| crystal | space group | theory | remark | result |
|---|---|---|---|---|
| tetragonal AlPt$_4$Y$_2$Si$_3$ | P$\bar{4}$m2 | r2SCAN meta-GGA | - | single-crystal elastic constant C11 230 GPa; single-crystal elastic constant C12 94.9 GPa; single-crystal elastic constant C13 145 GPa; single-crystal elastic constant C33 233 GPa; single-crystal elastic constant C44 68.4 GPa; single-crystal elastic constant C66 11.6 GPa |
| monoclinic C$_2$H$_{14}$B$_2$N$_2$ | P2$_1$/c | r²SCAN+rVV10 | - | K$_0$ 10 GPa |
| amorphous Hf33La30Al29Si8 oxide | - | r²SCAN+rVV10 | a learned potential made the glass; this method failed its lab check; its conductivities tend to be low | vibrational thermal conductivity at 100 K in the Allen–Feldman model 0.369 W/m·K; vibrational thermal conductivity at 150 K in the Allen–Feldman model 0.510 W/m·K; vibrational thermal conductivity at 200 K in the Allen–Feldman model 0.614 W/m·K; vibrational thermal conductivity at 250 K in the Allen–Feldman model 0.689 W/m·K; vibrational thermal conductivity at 400 K in the Allen–Feldman model 0.810 W/m·K; vibrational thermal conductivity at 500 K in the Allen–Feldman model 0.847 W/m·K |
| orthorhombic V$_2$SrO$_6$ | Pnma | r²SCAN+U | - | E$_f$ -2.69 eV per atom |